MgCd3Te3S [Cm] by HSEsol -> m_e* 0.14 m₀
Ti6AuAl5 [P2/m] by DFT-r2SCAN -> elastic modulus c46 -33.5 GPa
orthorhombic Ni2Si (100)/SiO2 (110) [I-42d] by r2SCAN+rVV10 with HSE06 band edges (remark: this method failed a lab check: a barrier's change between two metals on one substrate) -> n-SBH 3.68 eV, p-SBH 4.15 eV
Ti3SbN [Cmcm] by DFT-r2SCAN -> absorption cross section per particle volume (C_abs/V) for a small sphere immersed in water, 400 to 700 nm 17 μm²/μm³, absorption cross section per particle volume (C_abs/V) for a small sphere immersed in water, 700 to 1350 nm 5.3 μm²/μm³
silver metaborate (AgBO2) [Cc], fluorine dopant on an oxygen site (FO), 4a site (0.26, 0.14, 0.73), in equilibrium with the host's decomposition products by r2SCAN with HSE06 band edges -> ΔE_f(q = +1) with the Fermi energy at the VBM 1.04 eV, ΔE_f(q = -1) with the Fermi energy at the VBM 3.37 eV
HgCd5O6 [C2/m] by DFT-HSE06 -> calculated smallest direct gap 0.33 eV, calculated band gap including spin-orbit coupling 0.24 eV, calculated smallest same-k valence-to-conduction gap with SOC 0.30 eV
TlGe3TaO9 [P-6c2], temperature: 300 K by DFT-r2SCAN -> force from third-order IFCs as % of that from second-order IFCs at classical thermal displacements 15
Er5Ni2Sb [I4/mcm], no spin by DFT-r2SCAN (remark: 4f levels left out) -> calculated band-gap energy 0.00 eV
SiSb [C2/m] by r2SCAN+rVV10 -> Pugh's ratio B/G 1.40, longitudinal acoustic velocity 3.50 km/s, S-wave velocity V_S 2.11 km/s, average acoustic velocity 2.34 km/s, Debye temperature T_D 229 K, minimal lattice thermal conductivity (k_min) 0.47 W/(m K)
BaMo(BO3)2 [P-1] by r2SCAN+U -> per-atom electron population of the occupied O(2p) states 5.0, O 2p-band center vs. VBM (occupied states) -3.96 eV
HoPO4 [I41/amd] by DFT-r2SCAN -> ⟨q_Bader⟩(Ho) 2.31 e, ⟨q_Bader⟩(P) 3.89 e, ⟨q_Bader⟩(O) -1.55 e
α-quartz silica, fluorine diffusing interstitially, charge state -1 by DFT-HSE06 (remark: this method missed its lab check) -> migration barrier along [0 0 1] 0.26 eV